r2SCAN meta-GGA predicts that a Pt3NiMg4(101) slab [I4/mmm] (terminated by Ni over Mg) has an E_vac − EF of 4.25 eV.

r2SCAN meta-GGA gives the (100) surface of monoclinic NiP2 [C2/c] (ending in P over Ni) an E_vac − EF of 5.03 eV.

DFT (PBEsol) predicts that the (010) surface of Y2ScGaN4 [C2/m] (4.9 Å film) has an E_vac − EF of 3.61 eV.

r2SCAN meta-GGA predicts that a Sc4CN(101) slab [P2/m] (terminated by Sc over N) has an E_vac − EF of 2.91 eV.

r2SCAN+D3(BJ) gives a sheet of W2STe3 [Pm] (2 layers) (remark: doubtful) an E_vac − EF of 4.37 eV.

DFT (PBEsol) gives a (010) film of Ba3IrO6 (about 12 Å thick (on the ordered crystal's own axes), with S for the outermost O) an E_vac − EF of 3.93 eV.

r2SCAN meta-GGA gives a Ga2Cu3Sc(0001) slab [P63/mmc] an E_vac − EF of 4.13 eV.

r2SCAN meta-GGA predicts that a Ta9Co2S6(10-10) slab [P-62m] (terminated by TaS2 over Ta) has an E_vac − EF of 4.70 eV.

r2SCAN meta-GGA gives a Zn4Ca3Si4(001) slab [Immm] (terminated by Ca over Si) an E_vac − EF of 2.27 eV.

r2SCAN meta-GGA predicts that a Cr2Y2C3(100) slab [C2/m] (terminated by Y over Cr) has an E_vac − EF of 3.49 eV.

r2SCAN meta-GGA predicts that the (001) surface of Sc3Ni4Si4 [Immm] (ending in Sc over 2 Ni) has an E_vac − EF of 3.22 eV.

DFT-LDA predicts that an In2Pt(311) slab [Fm-3m] (film thickness 5.8 Å) has an E_vac − EF of 4.40 eV.

r2SCAN+rVV10 predicts that a (112)-oriented surface of PbSe2 (lead diselenide) [I4/mcm] has an E_vac − EF of 4.48 eV.

r2SCAN meta-GGA predicts that a Zn4Pd4La3(001) slab [Immm] (terminated by La over 2 Zn) has an E_vac − EF of 2.76 eV.

r2SCAN meta-GGA predicts that the (331) surface of rock-salt VH [Fm-3m] has an E_vac − EF of 4.13 eV.

DFT (PBEsol) predicts that an Al2Ga4Ag2Mg3(0001) slab [P-3m1] (film thickness 12.2 Å) has an E_vac − EF of 4.16 eV.

BLYP predicts that a TaZrC2(010) slab [Pmmn] (film thickness 6.8 Å) has an E_vac − EF of 3.10 eV.

r2SCAN meta-GGA gives a NbSc2(001) slab [C2/m] (terminated by Sc over Sc) an E_vac − EF of 3.64 eV.

r2SCAN+rVV10 gives the (114) surface of Li3IrIn4 [I4/mmm] an E_vac − EF of 3.64 eV.

r2SCAN meta-GGA gives a (001)-oriented surface of Cu3Si (tricopper silicide) [I4/mmm] (terminated by CuSi over 2 Cu) an E_vac − EF of 4.78 eV.

r2SCAN meta-GGA predicts that an AuCu3-type Pd3Np(111) slab (terminated by Pd3Np over Pd3Np) has an E_vac − EF of 3.83 eV.

r2SCAN+rVV10 predicts that the (21-30) surface of Mo2Mn3Si [P63/mmc] has an E_vac − EF of 4.07 eV.

BEEF-vdW gives the (11-20) surface of In5P3As2 [R-3m] (3.9 Å film) an E_vac − EF of 4.88 eV.

r2SCAN meta-GGA gives a MgZn2-type Ru2Sm(0001) slab (terminated by Sm over 3 Ru) an E_vac − EF of 1.99 eV.